HSE06 gives Ba2LaUS6 (P21/c) a calculated band gap of 2.7 eV.

r2SCAN predicts that CaCe2PuN4 (Imma) has a calculated band gap of 0.0 eV.

HSE06+D3 predicts that CuPI5 (P3) has a calculated band gap of 1.3 eV.

HSE06 gives Li2ZrWO6 (R3) a calculated band gap of 4.7 eV.

GW (G₀W₀@r²SCAN) predicts that K3NaAg4(NO3)4F4 (P1) has a calculated band gap of 5.2 eV.

r²SCAN+U predicts that Ca2FePdO6 (P21/c) has a calculated band gap of 0.0 eV.

HSE06+D3 gives C3IN (P21/m) (at 3 GPa) a calculated band gap of 3.6 eV.

HSE06 gives Hg4CdF10 (I4/m) a calculated band gap of 3.2 eV.